Simulation summary

crystal, space group, theory, remark, result
ZrTe2Br5, C2/m, r²SCAN+rVV10, -, unit cell volume (Z = 4) 1092 Å³
Zr5TiC6, C2/m, PBEsol, -, cell volume (24 atoms) 294.9 Å³
Mg3AsP, P3m1, r²SCAN, -, cell volume V 101.5 Å³; number of atoms in the cell 5
La4BiAs2Te, P-1, PET-OMat-S (machine-learned potential), -, volume of the conventional unit cell 520.6 Å³; number of atoms in the cell 16
Cu2GeSiAs4, I-4, r²SCAN, -, volume of the unit cell 332.8 Å³; number of atoms in the cell 16
rock-salt NbC, -, AM05, -, unit-cell volume 87.57 Å³; number of formula units Z 4; volume per atom 10.95 Å³
Ba2SnTe3, P-3m1, r²SCAN+rVV10, -, cell volume V 236.6 Å³; number of formula units Z 1
BaCa3Pd6Cu2, R3m, PBEsol, -, unit cell volume (hexagonal axes) 662.6 Å³; number of formula units Z 3
CsLiWO4, I-4, HSE06, -, unit cell volume 294.1 Å³; number of atoms in the cell 14
BaZn2Sb2, Pnma, r²SCAN, -, unit cell volume (20 atoms) 558.8 Å³; volume per atom 27.94 Å³
MgWO4, C2, PBEsol, -, cell volume V 149.4 Å³; number of atoms in the cell 12
Cd4Te3S, P-43m, RPBE, -, unit cell volume 280.3 Å³; number of atoms in the cell 8; volume per atom 35.04 Å³
YScS3, C2/m, r²SCAN+D3(BJ), -, unit cell volume 463.6 Å³; number of atoms in the cell 20
ZrWSiN, R3m, PET-MAD-S 1.6 (machine-learned potential), doubtful: it relaxed to a cell whose proportions differ from the given one's by over 8%, "unit cell volume (hexagonal axes, 12 atoms) 166.5 Å³"
ScPd4ZnInGa, Immm, r²SCAN, -, unit cell volume 510.3 Å³; number of formula units Z 4; volume per atom 15.95 Å³
Ba2AgAuAs2, P-6m2, r²SCAN, -, unit cell volume (Z = 1) 166.1 Å³
Mo2W2Se7S, Cm, GFN1-xTB (tight binding), doubtful: it relaxed to a cell whose proportions differ from the given one's by over 8%, unit-cell volume 457.1 Å³; number of atoms in the cell 24
TaPt9Sn2, P6_3/mmc, r²SCAN, -, volume of the conventional unit cell 386.2 Å³; number of formula units Z 2
α-Sn, Fd-3m, GFN1-xTB (tight binding), -, unit-cell volume (8 atoms) 275.5 Å³
B4 MgS, -, PBEsol, -, unit cell volume (4 atoms) 90.09 Å³
AuAlF4, Cmmm, r²SCAN+D3(BJ), -, cell volume V (12 atoms) 165.9 Å³; volume per atom 13.82 Å³
Ba2ZrTiO6, Fm-3m, MACE-MPA-0 (machine-learned potential), -, unit cell volume (40 atoms) 568.6 Å³
Ti2ZnB2, Cmmm, r²SCAN, -, unit cell volume (10 atoms) 111.3 Å³; volume per atom 11.13 Å³
antifluorite Na2Se, Fm-3m, PBEsol, -, cell volume (12 atoms) 311.6 Å³